Simulation summary

With r2SCAN, we obtain for monoclinic BiPd8Sn2 (C2/m, #12) (-1.6% uniaxial strain along [100]) a longest Sn–X distance (X = first-shell neighbor) of 2.779 angstrom and a ⟨ε⊥⟩ of 0.615 %.